DFT results

crystal, symmetry, functional, shortest center-to-vertex distance in the Au coordination polyhedron [Å], largest Au–ligand distance in the first coordination shell [Å]
InAu2Bi, Pm, GGA-PBEsol, 2.849, 3.317